## TlYbO2 [No. 166]
MACE-MPA-0 (machine-learned potential) results
remark: doubtful: it relaxed to a cell whose proportions differ from the given one's by over 8%
average volume per atom: 14.9 A^3/atom

## NiCuTe [No. 216], -1% biaxial strain in the (001) plane
hybrid DFT (HSE06) results
average volume per atom: 16.4 A^3/atom

## NiAg5 [No. 65]
hybrid DFT (HSE06) results
average volume per atom: 16.5 A^3/atom

## CeFe2Al10 [No. 63]
DFT (r2SCAN) results
average volume per atom: 15.6 A^3/atom

## MnRh36Sn23 [No. 146]
DFT (r2SCAN) results
average volume per atom: 17.7 A^3/atom

## Zn2In2Se5 [Pc]
r²SCAN+rVV10 results
average volume per atom: 25.4 A^3/atom

## Ca2MgAu3Ga4 [No. 115]
DFT (r2SCAN) results
average volume per atom: 20.4 A^3/atom

## YScRu [P-62m]
DFT (r2SCAN) results
average volume per atom: 21.5 A^3/atom

## Cu2MgInS4 [No. 121]
DFT (r2SCAN) results
average volume per atom: 20.6 A^3/atom

## Sr2CoIr [R3m]
r²SCAN+rVV10 results
average volume per atom: 30.1 A^3/atom

## PdAuIn3 [No. 13], 2 + 2 superlattice
PET-OMat-S (machine-learned potential) results
average volume per atom: 22.1 A^3/atom

## ordered AlP0.6Sb0.4 [No. 119]
PET-OMat-S (machine-learned potential) results
average volume per atom: 24.3 A^3/atom

## ordered Hf0.5Ti0.5O2 [No. 59]
PET-OMat-S (machine-learned potential) results
average volume per atom: 10.7 A^3/atom

## α-KYbW2O8
rVV10 results
average volume per atom: 13.3 A^3/atom

## TiNb2Mo5 [I4/mmm]
DFT (r2SCAN) results
average volume per atom: 16.1 A^3/atom

## Hf2SnSb3 [P-4m2]
r²SCAN+SOC results
average volume per atom: 23.8 A^3/atom